Calculated properties

hybrid DFT (HSE06) run on Mo2AlRh (Cmmm, orthorhombic), on the lattice of Mo2IrRh finished: theoretical band-gap energy = 0.00 eV
DFT (r2SCAN) run on RhIr5 (P4/mmm) finished: total DOS at the Fermi energy calculated with SOC = 0.91 per eV per atom, cohesive energy with SOC = 6.22 eV per atom
LDA+SOC run on LuCd2 (P6/mmm, hexagonal) finished: DOS near E_F (about ±0.2 eV) = 0.599 states/eV per atom, mean Fermi speed = 6.471 10⁵ m/s
DFT (r2SCAN) run on YPtAl6 (P4/mmm, tetragonal) finished: DOS at the Fermi level = 0.20 per eV per atom
DD-r²SCANH with spin-orbit coupling run on Sr2GaNbO6 (I4/m, tetragonal) finished: smallest vertical gap relative to the band gap E_g, both from DD-r2SCANH = 0.00 eV
r²SCAN+rVV10 run on SrSnBi2 (P4/mmm, tetragonal) finished: plasma frequency = 6.80 eV, v_F,rms = 10.1 ×10⁵ m/s, ρ_0λ product = 11.5 ×10⁻¹⁶ Ω m², minimum plasma energy ħω_p = 5.86 eV, max. plasma freq. = 7.22 eV, best-axis ρλ = 10.7 ×10⁻¹⁶ Ω m²
HSE06+D3 run on C4H10Se (P1, triclinic), +1.5% biaxial strain in the (010) plane, other dimensions held finished: theoretical band-gap energy = 4.85 eV
r²SCAN+rVV10 with HSE06 band edges run on stannite Cu2HgSnTe4, Sb(Sn) finished: E(0/+) - E_VBM = 0.31 eV, E_CBM - E(0/+) = 0.08 eV
DFT (PBEsol) run on Fe2Pd9Bi (I4/mmm, tetragonal), at 7.5 GPa (remark: not the ground state) finished: DOS near E_F (about ±0.4 eV) = 0.884 states/eV per atom, degree of spin polarisation around E_F = -46.03 %, maximum local spin moment = 3.343 μ_B
DFT (r2SCAN) run on interface between Hf2Ga3 and InGaP2(110) finished: interfacial energy = 0.37 J/m²
r²SCAN + SOC run on YCuMgTe3 (P21/m, monoclinic) (remark: The undoped crystal's own electrons and holes change the coefficient by 10 μV/K or more up to 10¹⁸ per cm³ at 600 K and up to 10¹⁹ at 900 K, and the second set's often at heavier doping and lower temperature too. Those values hang on the gap, and on giving electrons and holes the same relaxation time. r2SCAN usually makes a gap too narrow. HSE06 gives these bands a gap of 0.88 eV) finished: zero-doping Seebeck coefficient at 300 K in the third most conductive principal direction = 256 uV/K, zero-doping Seebeck coefficient at 600 K in the third most conductive principal direction = 45 uV/K
DFT (r2SCAN) run on TiIr4Zn2Ga (P4/mmm, tetragonal), 193Ir Mössbauer parameters finished: Ir Mössbauer isomer shift with respect to iridium metal = -0.58 mm/s
DFT (r2SCAN) run on Ra3Ni2H12 (P-3m1) finished: plasma frequency = 0.60 eV, v_F,rms = 2.04 ×10⁵ m/s, ρ_0λ product = 308 ×10⁻¹⁶ Ω m², minimum plasma energy ħω_p = 0.35 eV, max. plasma freq. = 0.69 eV, best-axis ρλ = 242 ×10⁻¹⁶ Ω m²
DFT (r2SCAN) run on BaAl4Sb2O12 (I4/m, tetragonal) finished: average frequency weighted by the Ba partial VDOS = 88 cm^-1, average frequency weighted by the Al partial VDOS = 423 cm^-1, average frequency weighted by the Sb partial VDOS = 253 cm^-1, average frequency weighted by the O partial VDOS = 505 cm^-1
DFT (r2SCAN) run on MgZn7O8 (Cm, monoclinic) finished: phonon-induced slope of E_g(T) at 300 K without thermal expansion = -0.34 meV/K, zero-point vibrational correction to the bandgap without lattice expansion = -248 meV, fixed-lattice el-ph ΔE_g(300 K) including ZPR = -301 meV
r²SCAN with HSE06 band edges run on LaCuOS (P4/nmm), Mg on La's site, in the growth that favours it most finished: formation energy ΔE_f with the Fermi level at the center of the bandgap = 0.26 eV
hybrid DFT (HSE06) run on SrAgBiSe3 (P21/m, monoclinic) finished: shortest nearest-neighbor distance = 2.715 Å
DFT-LDA run on MoCu2Ni (P4/mmm), on the lattice of MoRu2Ni finished: theoretical band-gap energy = 0.00 eV
DFT (r2SCAN) run on ScZnGa (P63mc, hexagonal) finished: perceptual lightness L* = 77, CIE a* = 3, CIELAB b* = 6, colour coordinate C* (CIELAB) = 7
DFT (r2SCAN) run on Li2CdZrF8 (I-4, tetragonal) finished: F c-axis RMS displacement at 298 K = 0.109 Å, 298 K rms displacement ⟨u_⊥c²⟩^(1/2) of fluorine atoms = 0.113 Å
DFT (r2SCAN) run on Ag2CdSnSSe3 (Cm, monoclinic), Te(Se) (site 2 of 2), 1 in 12 finished: substitutional energy = 0.41 eV
DFT (r2SCAN) run on Ba7Nb(BO3)6 (R-3, rhombohedral), at 300 K finished: median MFP of heat-carrying phonons = 13 nm, median group velocity of heat-carrying phonons = 2.0 km s⁻¹, median lifetime of the phonons responsible for heat conduction = 5.3 ps
WC run on Y2S2Te (P-3m1, trigonal) finished: hole effective mass (harmonic mean over directions) = 0.358 m_e
DFT (r2SCAN) run on Ba3MnN3 (P63/m, hexagonal) finished: ΔH_f = -0.82 eV per atom